DFT results

DFT (r2SCAN) gives tetragonal LiMnSb in P4/nmm an electron density of states mass of 1.2 m_e, an effective density of conduction states at 300 K of 3.2e+19 per cm³, a distance to the next conduction band of its spin of 0.00 eV, a hole mass of 0.77 m_e, a hole density of states mass of 1.7 m_e and an effective density of valence states at 300 K of 5.8e+19 per cm³. DFT (r2SCAN) gives monoclinic K2Cr2NpS6 in C2/m a site moments (Cr) of 2.80 μB and a site moments (Np) of 3.04 μB. DFT (r2SCAN) predicts that monoclinic K5Bi2Sb2 in C2/m has a shear modulus of 9 GPa and a Young's modulus of 23 GPa. DFT (r2SCAN) predicts that the (100) surface of PrOS in Cmce (remark: may be polar) has a surface energy of 1.8 J/m². hybrid DFT (HSE06) predicts that rhombohedral TlErS2(0001) surface in R-3m (terminated by a half-occupied layer of Tl, with S beneath, from the bulk band edges) (remark: 4f levels left out) has a surface electron affinity of 2.2 eV. DFT (r2SCAN) predicts that orthorhombic BaPd2Au10 in Fmmm has a states at the Fermi level of 0.29 per eV per atom. DFT (PBEsol) gives hexagonal Mg3Y3IrSi2 in P-62m a resistivity at 300 K of 37 μΩ cm. r2SCAN+rVV10 predicts that an YCu5(10-10) [P6/mmm]/HfO2(010) [Pbca] stack has a shortest distance across of 2.06 Å and an interface dipole of -0.43 eV. DFT (r2SCAN) gives infinite-layer CaCuO2 an energy of formation of -2.0 eV per atom. mBEEF gives orthorhombic NaMg3CdP3 in Pmm2 a hole mass (harmonic mean over directions) of 0.532 m_e. r2SCAN+rVV10 gives tetragonal K4Ru2OBr10 in I4/mmm a distance to the next valence band of 0.00 eV. r2SCAN+rVV10 gives orthorhombic CsBiCl4 in Cmc21 a volume of 34 Å³ per atom. PBEsol+D3(BJ) gives tetragonal ordered Cs0.5Rb1.5Se in P-4m2 a volume of 41 Å³ per atom. DFT (PBEsol) gives orthorhombic Hg7Cu in Fmmm a density of states within about 0.2 eV of the Fermi level of 0.329 states/eV per atom. r2SCAN+U predicts that tetragonal CuPtTaO6 in P42nm has a magnetisation of 0.24 T and a spin polarisation at Fermi level of -90 %. r2SCAN+rVV10 with HSE06 band edges gives a film of Pd(100) [Fm-3m] on MgSiAs2(110) [I-42d] (remark: this method failed a lab check: a barrier's change between two metals on one substrate) an electron barrier of 0.67 eV and a hole barrier of 1.09 eV. r2SCAN with HSE06 band edges predicts that a Zr_Y center in tetragonal YZnAsO in P4/nmm (remark: further charges may be stable) has an emission width at 300 K (hole capture at charge 0) of 0.35 eV. r2SCAN+rVV10 gives monoclinic Bi2ZnO4 in C2/m a mean Bader charge (Bi) of 1.84 e, a mean Bader charge (Zn) of 1.33 e and a mean Bader charge (O) of -1.25 e. HSE06+D3(BJ) predicts that C6H8Ga2O4 in P-1 (remark: doubtful: it includes the strain energy of another functional's geometry) has an energy of formation of -0.6 eV per atom. r2SCAN+rVV10 predicts that KVCl3 in P63/mmc has a largest atomic moment of 2.35 μB, a magnetisation of 0.00 T and a lead of parallel spins over the best other order of -178.3 meV per magnetic atom. r2SCAN shifted to the HSE06 gap gives monoclinic CuCrHfS4 in P2 a calculated onset above band gap of 0.22 eV, an onset of direct absorption at 10 per μm of 2.12 eV, a direct absorption at 589 nm of 8.5 per μm and an efficiency of an ideal solar cell 0.5 μm thick by direct absorption of 23.0 %. r2SCAN+rVV10 predicts that monoclinic C13H14N2O4S2 in P21 has an electrons per atom (filled shells, C 2p) of 2.9, a band centre from the valence band top (filled shells, C 2p) of -4.07 eV, an electrons per atom (filled shells, H 1s) of 0.6, a band centre from the valence band top (filled shells, H 1s) of -5.55 eV, an electrons per atom (filled shells, O 2p) of 4.8 and a band centre from the valence band top (filled shells, O 2p) of -3.03 eV. r2SCAN+rVV10 gives a FeNi(100) [P4/mmm]/TaB2(10-11) [P6/mmm] stack a work of separation of 3.79 J/m², a shortest distance across of 1.90 Å and a contact potential of -0.03 eV. DFT (r2SCAN) predicts that the (110) surface of Zr7SiO16 in P1 has a surface energy of 1.3 J/m². r2SCAN + spin-orbit coupling gives n-type carriers in tetragonal AgCuIn2Te4 in I-42m (remark: The undoped crystal's own electrons and holes change the coefficient by 10 μV/K or more up to 10¹⁹ per cm³ at 600 K and up to 10¹⁹ at 900 K, and the second set's often at heavier doping and lower temperature too. Those values hang on the gap, and on giving electrons and holes the same relaxation time. r2SCAN usually makes a gap too narrow. HSE06 gives these bands a gap of 0.52 eV) a highest power factor over relaxation time (with a coefficient of at least 100 microvolt per K, 300 K) of 3.3 ×10¹⁰ W/(m K² s) and a highest power factor over relaxation time (with a coefficient of at least 100 microvolt per K, 600 K) of 12 ×10¹⁰ W/(m K² s). DFT (PBEsol) predicts that orthorhombic WMoIrRu in Pmmm has a lowest optical phonon at the zone centre (negative if imaginary) of 111.6 cm⁻¹, an electron-phonon coupling constant λ of 0.559 and an electrons' mean free path at 300 K of 6.915 nm. DFT (r2SCAN) gives rhombohedral Y3Fe8Al in R3m an elastic constant (C11) of 167 GPa, an elastic constant (C12) of 61.5 GPa, an elastic constant (C13) of 55.2 GPa, an elastic constant (C33) of 192 GPa, an elastic constant (C44) of 39.2 GPa and an elastic constant (C14) of -6.9 GPa. DFT (r2SCAN) predicts that tetragonal HfIr3Ga2 in P4/mmm has a unscreened plasma energy of free electrons of 5.68 eV, a least unscreened plasma energy over polarisations of 5.57 eV, a lowest plasmon of 21.79 eV, a sunlight absorbed by an opaque piece of 47 %, a daylight through a 10 nm film of 23 % and a width of hyperbolic range of 0.00 eV. DFT (r2SCAN) predicts that monoclinic ordered In0.25Al0.75N in Cm has a Miller ratio of 0.030 pm/V. DFT (r2SCAN) predicts that hexagonal Zr2Sn(21-30) surface in P63/mmc has a work function of 3.9 eV. hybrid DFT (HSE06) predicts that S_Ge–N_Ge in Ge (germanium) has a net spin moment (charge +1) of 0 μB. DFT (r2SCAN) predicts that delafossite silver aluminate in R-3m has an energy of formation of -2.2 eV per atom.